Simulation summary

We ran DFT-PBE on the Th-Ru compound ThRu [Pm-3m, no. 221] and found that its magnetic moment is 0.00 μB/formula unit.

When InBr3 (indium bromide) [C2/m, no. 12] is calculated with vdW-DF-cx, the magnetic moment per formula unit is 0.00 μB.

We ran DFT-r2SCAN on Li6Os8Rh7 [P-3m1] (remark: the magnetic order is undecided) and found that its magnetic moment per formula unit is 0.32 μB.

We ran revTPSS on monoclinic CuF2 (remark: in its own antiferromagnetic order) and found that its magnetic moment per formula unit is 0.00 μB.